tetragonal TlAmMo$_{2}$O$_{8}$ [P4/nnc, No. 126] was studied in r2SCAN shifted to the HSE06 gap, where its long-wavelength refractive index equals 2.01, its high-frequency dielectric constant ε$_{∞}$ equals 4.05, its RI at 589 nm equals 2.05, its Δn (long-wavelength limit) equals 0.030, its birefringence Δn at 589 nm equals 0.034 and its Abbe number (ν$_{d}$) equals 33.

Interstitial zirconium in tetragonal HfZr$_{3}$O$_{8}$ [I$\bar{4}$2m, No. 121] was studied in r2SCAN with HSE06 band edges (remark: further charges may be stable), where its ZPL for capture of a valence-band hole (initial charge state +2) equals 3.59 eV, its Franck–Condon relaxation energy on hole trapping by the +2 charge state equals 0.62 eV, its mean phonon energy of the q → q + 1 hole-capture transition with q = +2 equals 65 meV, its lower-bound Huang-Rhys factor for capture of a hole by the defect with charge +2 equals 9.6, its classical barrier ΔE$_{b}$ for non-radiative hole capture in the +2 charge state equals 3.56 eV and its vertical emission energy for radiative hole capture by the +2 state equals 2.97 eV.

Tl2SrNpBr8 [P2/m] was studied in HSE06, where its calculated minimum direct energy gap equals 2.05 eV.

Within HSE06, La2PdPt3As4 [P-4m2] is found to have a calculated band gap of 0.00 eV.

Within r²SCAN, rhombohedral Na$_{3}$Sc$_{3}$GeO$_{8}$ [R$\bar{3}$m, No. 166] is found to have a ΔE$_{hull}$ of 51 meV/atom, a cohesive energy of 5.64 eV/atom and a mass per unit volume of 3.72 g cm⁻³.

Within MN15-L, trigonal Hf$_{4}$ZrSe$_{8}$Te$_{2}$ [P3m1, No. 156] is found to have a mean density of states in a window of roughly ±0.4 eV centred on E$_{F}$ of 0.170 states/eV per atom.

Ta2IrS6 [C2/m] was studied in r2SCAN+rVV10, where its unscreened Drude plasma frequency ħω_p equals 2.44 eV, its minimum unscreened ħω_p over polarizations equals 0.32 eV, its lowest-energy plasmon equals 22.43 eV, its solar absorptance of an opaque sample equals 65 %, its visible light transmission (VLT) through a 10 nm film equals 47 % and its energy width ΔE of the hyperbolic window equals 0.75 eV.

Within r²SCAN, the (001) surface of Sc3Zn4Al2 [C2/m] (7.3 Å film) is found to have a work function of 3.91 eV.

rhombohedral Zn$_{11}$Fe$_{6}$Ti$_{6}$O$_{32}$ [R$\bar{3}$m, No. 166] was studied in r2SCAN+U, where its atomic volume equals 10.9 Å3/atom.

Within r²SCAN, zeta′-Ag$_{2}$Ga is found to have a mean Ag Bader volume of 17.5 Å3 and a mean Ga Bader volume of 15.3 Å3.

monoclinic BiNpBr$_{6}$ [C2/m, No. 12] was studied in r2SCAN+rVV10, where its effective mass m$_{n}$* for electrons 2° away from [10$\bar{1}$] equals 0.30 m_e, its electron effective mass along b equals 6.4 m_e and its effective mass m$_{n}$* for electrons 2° away from [101] equals 6.5 m_e.

Within r²SCAN, monoclinic Y$_{3}$CuSi$_{3}$ [C2/m, No. 12] is found to have a shear modulus of elasticity of 68.7 GPa, a Young's modulus E of 166 GPa, a negative ratio of transverse to axial strain of 0.21, a mass per unit volume of 4.91 g cm⁻³, an inverse volume compressibility of 95.9 GPa and a universal elastic anisotropy index of 0.16.

Within r²SCAN, tetragonal BaMg$_{2}$V$_{2}$O$_{8}$ [I4$_{1}$/acd, No. 142] is found to have a Ba root mean square displacement (1D RMSD) at 298 K of 0.088 Å, a Mg root mean square displacement (1D RMSD) at 298 K of 0.078 Å, a V root mean square displacement (1D RMSD) at 298 K of 0.067 Å and an O root mean square displacement (1D RMSD) at 298 K of 0.087 Å.

Within GAM, monoclinic Fr$_{2}$Li$_{3}$I$_{2}$Br$_{3}$ [C2/m, No. 12] is found to have a mean electronic dielectric constant ε$_{∞}$ of 3.051 and an orientationally averaged refractive index in the long-wavelength limit of 1.747.

Positive charge carriers (holes) in cubic LaGaO$_{3}$ (lanthanum gallate) [Pm$\bar{3}$m, No. 221] was studied in HSE06 + spin-orbit coupling, where its thermopower S with 1e+18 carriers/cm³ at 900 K equals 936 uV/K, its thermopower S with 1e+19 carriers/cm³ at 900 K equals 738 uV/K, its thermopower S with 1e+20 carriers/cm³ at 900 K equals 540 uV/K and its thermopower S with 1e+21 carriers/cm³ at 900 K equals 341 uV/K.

tetragonal BaTaO$_{2}$N (barium tantalum oxynitride) [P4/mmm, No. 123] was studied in HSE06, where its HSE06 minimum same-k energy spacing from the lowest conduction band to the next near the conduction band minimum (up to 5 eV) equals 0.03 eV.

Within PBEsol, a (110) film of W2Mo3 (about 9 Å thick) is found to have an a of 4.438 Å, a unit-cell parameter b of 15.70 Å, a mean nearest-neighbor separation of 2.651 Å and a thickness between the outermost atoms of 6.542 Å.

Within r2SCAN+U, orthorhombic BaLa$_{2}$CoO$_{5}$ [Immm, No. 71] is found to have an energy separation to the next valence band of the same spin of 0.20 eV.

Within r2SCAN+U, trigonal LaCoIrO$_{6}$ [P312, No. 149] (absolute temperature 300 K) is found to have a 50% thermal conductivity accumulation frequency of 67 cm-1 and a 90% thermal conductivity accumulation frequency of 218 cm-1.

tetragonal CrMn$_{2}$Co [P4/mmm, No. 123] was studied in r²SCAN, where its heat of formation equals -0.16 eV/atom.

Within r2SCAN+rVV10, orthorhombic YBO$_{3}$(100) on top of tetragonal MgF$_{2}$(110) is found to have a work of separation W$_{sep}$ of 1.18 J m⁻², a minimum interfacial distance of 2.10 Å and an interface dipole potential of -1.65 eV.

Within r2SCAN + spin-orbit coupling, ScSbS3 [P21/m] is found to have an E$_{g}$ (r2SCAN+SOC) of 0.89 eV.

Within MN15-L, orthorhombic Hf$_{2}$TaVGe$_{2}$ [Immm, No. 71] is found to have a mean density of states in a window of roughly ±0.2 eV centred on E$_{F}$ of 0.426 states/eV per atom.

Within HSE06, monoclinic (N$_{2}$H$_{5}$)(N$_{5}$) (hydrazinium pentazolate) [P2$_{1}$/c, No. 14] is found to have a calculated band gap of 6.74 eV.